ReK₃N₃ in Cmcm, #63 by DFT (r2SCAN) => conventional cell volume 543.5 Å³, number of atoms in the cell 28, volume per atom 19.41 Å³
Ge₃₁TcTe₈Se₂₄ in R3m, #160 by r2SCAN+rVV10 => conventional cell volume (hexagonal axes) 4644 Å³, number of formula units Z 3
NiPrBaO₄ in Cmmm, #65 by DFT (r2SCAN) => conventional cell volume 381.6 Å³, number of formula units Z 4
Al₅Ru₄Ge in Cmmm, #65 by PET-OMAD-S (machine-learned potential) => conventional cell volume 268.5 Å³, number of formula units Z 2